DFT results

r2SCAN+rVV10 gives InTe5 [Cm] a magnetic moment of 0.00 μB per atom.
DFT-PBEsol gives RhPd5Au3 [Imm2] a magnetic moment of 0.12 μB per atom.
DFT-r2SCAN gives Re₃CN [R3m] a magnetic moment of 0.00 μB per atom.
r2SCAN+rVV10 predicts that Y4As3 [R-3m] has a magnetic moment of 0.00 μB per atom.
DFT-r2SCAN predicts that zirconium titanium germanide (ZrTiGe) [P4/nmm] has a magnetic moment of 0.00 μB per atom.
DFT-r2SCAN gives cobalt copper fluoride (CoCuF₄) [P-42₁m] (2 + 2 superlattice) a magnetic moment of 0.67 μB per atom.
DFT-r2SCAN gives Ba3Ga2Al4 [P-6m2] a magnetic moment of 0.01 μB per atom.
HSE12s predicts that ErSeF [P4/nmm] has a magnetic moment of 0.98 μB per atom.
DFT-r2SCAN gives Fe₈B₃C [P422] a magnetic moment of 1.53 μB per atom.
r2SCAN+rVV10 gives the (100) facet of Ti-Pt-Zn compound Ti₂Pt₃Zn [C2/m] (4.1 Å film) a magnetic moment of 0.04 μB per atom.
r2SCAN+rVV10 gives barium gadolinium copper telluride (BaGdCuTe₃) [Cmcm] a magnetic moment of 0.00 μB per atom.
DFT-r2SCAN predicts that the Hf-Nb-Mn compound Hf₅NbMn₆ [Immm] has a magnetic moment of 1.24 μB per atom.
r2SCAN+rVV10 predicts that ReCl₂F₆ [Pc] has a magnetic moment of 0.11 μB per atom.
r2SCAN+rVV10 predicts that PbGdAuTe3 [Cmcm] has a magnetic moment of 0.00 μB per atom.
DFT-HSE06 predicts that BiSc3S6 [P21/m] has a magnetic moment of 0.00 μB per atom.
r2SCAN+U predicts that calcium nickel rhodium oxide (Ca₂NiRhO₆) [C2/m] has a magnetic moment of 0.00 μB per atom.
DFT-HSE06 gives calcium tantalum oxide (Ca₅Ta₄O₁₅) [P-3c1] a magnetic moment of 0.00 μB per atom.
r2SCAN+rVV10 predicts that CuMnInSe3 [Cm] has a magnetic moment of 0.00 μB per atom.
DFT-HSE06 gives AgAlGeTe4 [I-4] a magnetic moment of 0.00 μB per atom.
DFT-r2SCAN predicts that the Y-Pt-Al compound YPt₂Al [Fm-3m] has a magnetic moment of 0.00 μB per atom.
DFT-r2SCAN predicts that titanium gold carbide (Ti₅Au₂C₃) [R-3m] has a magnetic moment of 0.00 μB per atom.
DFT-r2SCAN gives the Co-Pt compound Co₇Pt [Fm-3m] a magnetic moment of 1.73 μB per atom.
DFT-r2SCAN gives samarium aluminum germanide (Sm₂AlGe₆) [C2/m] (remark: 4f moments left out) a magnetic moment of 0.00 μB per atom.
r2SCAN+U+rVV10 gives K3WBr2Cl6 [C2/m] a magnetic moment of 0.08 μB per atom.
DFT-r2SCAN gives Li₅Fe₃Co₂RuAs₆ [Pmm2] a magnetic moment of 0.00 μB per atom.
r2SCAN+D3(BJ) gives the (001) facet of francium vanadium telluride (FrVTe₂) [C2/c] (8.5 Å film) a magnetic moment of 0.50 μB per atom.
DFT-r2SCAN predicts that copper manganese selenide (CuMn₂Se₄) [Fd-3m] (spins up-up-down-down) has a magnetic moment of 0.00 μB per atom.
DFT-r2SCAN gives Ag6VF12 [R-3] a magnetic moment of 0.00 μB per atom.
Experiment gives Fe3Al (Fm-3m) a saturation moment per atom of 1.3 μB. DFT-r2SCAN predicts that L12 Fe3Al [Pm-3m] has a magnetic moment of 1.80 μB per atom.
r2SCAN+U gives sodium nickel scandium fluoride (NaNiScF₆) [P-31c] a magnetic moment of 0.22 μB per atom.
DFT-r2SCAN gives MnAlBSnO₆ [R3] a magnetic moment of 0.50 μB per atom.
MS-PBEl predicts that the Ag-Co-Zn-Ga compound AgCoZnGa [F-43m] (on the lattice of IrCoZnGa) has a magnetic moment of 0.35 μB per atom.